We ran r2SCAN on LaPt2Zn9 intermetallic (I4_1/amd) and found that its interband imaginary permittivity ε″ at 0.5 eV is 109, its interband imaginary permittivity ε″ at 0.75 eV is 66, its interband imaginary permittivity ε″ at 1 eV is 46, its interband imaginary permittivity ε″ at 1.25 eV is 40, its interband imaginary permittivity ε″ at 1.5 eV is 34 and its interband imaginary permittivity ε″ at 2 eV is 22.
When SrRuZn3 intermetallic (Pm-3m) is calculated with r2SCAN, the bare plasma frequency ω_pl is 4.01 eV, the √⟨v_F²⟩ is 6.08 ×10⁵ m/s and the product of resistivity and mean free path is 20.3 ×10⁻¹⁶ Ω m².
We ran WC on the point defect Ag_{Bi} (site 1 of 2) in monoclinic BiBaO3 (C2/m) (1 in 6) (remark: doubtful: it includes the strain energy of another functional's geometry) and found that its substitution energy E_sub is 2.84 eV.
We ran r2SCAN on ScMg8Au6 intermetallic (R-3) and found that its (ρλ)_max (worst transport axis) is 23.1 ×10⁻¹⁶ Ω m².